crystal & space group & theory & hyperbolic spectral bandwidth Δ(ħω) [eV] & ⟨ε$_2$^inter⟩ (800–2500 nm) \\
\hline
orthorhombic Cu$_2$Ni$_3$La & Cmmm & r2SCAN & 0.00 & 45 \\
trigonal HfAl$_2$Sr$_3$O$_9$ & P$\bar{3}$m1 & r2SCAN & 0.00 & 3.6 \\